crystal	space group	method	remark	result
triclinic C9H10AsNO4	P-1, triclinic	r²SCAN+rVV10	-	stiffness coefficient c11 25.3 GPa; stiffness coefficient c12 12.2 GPa; stiffness coefficient c13 12.7 GPa; stiffness coefficient c22 24.2 GPa; stiffness coefficient c23 17.2 GPa; stiffness coefficient c33 21.0 GPa
triclinic K3Nd(C2O4)3·3H2O	P-1, triclinic	r²SCAN+rVV10	-	stiffness coefficient c44 15.2 GPa; stiffness coefficient c55 16.6 GPa; stiffness coefficient c66 20.2 GPa; stiffness coefficient c14 4.3 GPa; stiffness coefficient c15 6.8 GPa; stiffness coefficient c16 -1.2 GPa
triclinic O3 V2	P1, triclinic	r²SCAN+U	-	stiffness coefficient c11 323 GPa; stiffness coefficient c12 162 GPa; stiffness coefficient c13 154 GPa; stiffness coefficient c22 282 GPa; stiffness coefficient c23 174 GPa; stiffness coefficient c33 400 GPa
trigonal Mg1 Sc1 Se2	P-3m1, trigonal	DFT-r2SCAN	-	stiffness coefficient c11 131 GPa; stiffness coefficient c12 42.8 GPa; stiffness coefficient c13 51.6 GPa; stiffness coefficient c33 129 GPa; stiffness coefficient c44 53.9 GPa; stiffness coefficient c14 11.4 GPa
orthorhombic Al5 Ga4	Cmmm, orthorhombic	DFT-r2SCAN	-	stiffness coefficient c11 103 GPa; stiffness coefficient c12 65.2 GPa; stiffness coefficient c13 45.3 GPa; stiffness coefficient c22 107 GPa; stiffness coefficient c23 55.1 GPa; stiffness coefficient c33 123 GPa
Y2PdPt3Ga4	P-4m2	DFT-r2SCAN	-	stiffness coefficient c11 142 GPa; stiffness coefficient c12 130 GPa; stiffness coefficient c13 126 GPa; stiffness coefficient c33 179 GPa; stiffness coefficient c44 45.4 GPa; stiffness coefficient c66 35.2 GPa
SrMnNiGe2	I-4m2	DFT-r2SCAN	-	stiffness coefficient c11 148 GPa; stiffness coefficient c12 31.7 GPa; stiffness coefficient c13 47.6 GPa; stiffness coefficient c33 107 GPa; stiffness coefficient c44 51.1 GPa; stiffness coefficient c66 37.1 GPa
monoclinic Mo2 O7 Zn1	P2_1, monoclinic	DFT-r2SCAN	-	stiffness coefficient c11 29.7 GPa; stiffness coefficient c12 -5.3 GPa; stiffness coefficient c13 0.1 GPa; stiffness coefficient c22 10.9 GPa; stiffness coefficient c23 3.7 GPa; stiffness coefficient c33 38.5 GPa
monoclinic Sc3 Se1 Te1	P2_1/m, monoclinic	DFT-r2SCAN	-	stiffness coefficient c44 48.2 GPa; stiffness coefficient c55 28.5 GPa; stiffness coefficient c66 58.9 GPa; stiffness coefficient c15 6.5 GPa; stiffness coefficient c25 8.5 GPa; stiffness coefficient c35 -9.2 GPa
Ag2Cu(NO3)4	P-1	DFT-r2SCAN	-	stiffness coefficient c11 42.8 GPa; stiffness coefficient c12 13.3 GPa; stiffness coefficient c13 28.1 GPa; stiffness coefficient c22 22.6 GPa; stiffness coefficient c23 23.4 GPa; stiffness coefficient c33 41.7 GPa
monoclinic Mn2 Te4 V1	C2/m, monoclinic	DFT-r2SCAN	-	stiffness coefficient c46 0.2 GPa
monoclinic Ag1 Au1 F5	C2/c, monoclinic	r²SCAN+rVV10	-	stiffness coefficient c44 16.9 GPa; stiffness coefficient c55 27.9 GPa; stiffness coefficient c66 2.8 GPa; stiffness coefficient c15 5.8 GPa; stiffness coefficient c25 1.7 GPa; stiffness coefficient c35 11.5 GPa
monoclinic La1 Mn1 O4	P2_1/c, monoclinic	r²SCAN+U	-	stiffness coefficient c46 -10.6 GPa
monoclinic K4 P2 S6	P2_1/c, monoclinic	r²SCAN+rVV10	-	stiffness coefficient c46 0.9 GPa
monoclinic Ca2 Cu1 Sn2	C2/m, monoclinic	DFT-r2SCAN	-	stiffness coefficient c46 2.4 GPa
IrF4	Fdd2	DFT-r2SCAN	-	stiffness coefficient c11 88.6 GPa; stiffness coefficient c12 63.0 GPa; stiffness coefficient c13 25.5 GPa; stiffness coefficient c22 96.1 GPa; stiffness coefficient c23 30.5 GPa; stiffness coefficient c33 34.6 GPa
Rb3NaPbO4	P21/c	DFT-r2SCAN	-	stiffness coefficient c44 15.3 GPa; stiffness coefficient c55 15.5 GPa; stiffness coefficient c66 17.6 GPa; stiffness coefficient c15 2.1 GPa; stiffness coefficient c25 -3.3 GPa; stiffness coefficient c35 1.3 GPa
TaW3	Cmcm	DFT-r2SCAN	-	stiffness coefficient c11 498 GPa; stiffness coefficient c12 189 GPa; stiffness coefficient c13 192 GPa; stiffness coefficient c22 460 GPa; stiffness coefficient c23 226 GPa; stiffness coefficient c33 455 GPa
monoclinic Ni1 Sc1 Si2 Ti1	C2/m, monoclinic	DFT-r2SCAN	-	stiffness coefficient c44 85.9 GPa; stiffness coefficient c55 91.6 GPa; stiffness coefficient c66 86.6 GPa; stiffness coefficient c15 7.9 GPa; stiffness coefficient c25 6.3 GPa; stiffness coefficient c35 6.0 GPa
HfRhIrZn	F-43m	DFT-r2SCAN	-	stiffness coefficient c11 302 GPa; stiffness coefficient c12 172 GPa; stiffness coefficient c44 111 GPa
orthorhombic Se3 Sn2	Pnma, orthorhombic	r²SCAN+rVV10	elastically unstable	stiffness coefficient c11 19.4 GPa; stiffness coefficient c12 13.8 GPa; stiffness coefficient c13 18.0 GPa; stiffness coefficient c22 75.5 GPa; stiffness coefficient c23 23.2 GPa; stiffness coefficient c33 29.8 GPa
orthorhombic Ca2 Sr1 Zn2	Cmmm, orthorhombic	DFT-r2SCAN	-	stiffness coefficient c44 16.7 GPa; stiffness coefficient c55 22.3 GPa; stiffness coefficient c66 17.6 GPa
monoclinic Ba2 Ca4 Sr3	C2/m, monoclinic	DFT-r2SCAN	-	stiffness coefficient c11 16.6 GPa; stiffness coefficient c12 11.5 GPa; stiffness coefficient c13 10.7 GPa; stiffness coefficient c22 14.1 GPa; stiffness coefficient c23 11.9 GPa; stiffness coefficient c33 14.9 GPa
monoclinic O8 P2 Pd1 Sr1	C2/c, monoclinic	DFT-r2SCAN	-	stiffness coefficient c11 99.8 GPa; stiffness coefficient c12 68.6 GPa; stiffness coefficient c13 37.2 GPa; stiffness coefficient c22 204 GPa; stiffness coefficient c23 67.7 GPa; stiffness coefficient c33 147 GPa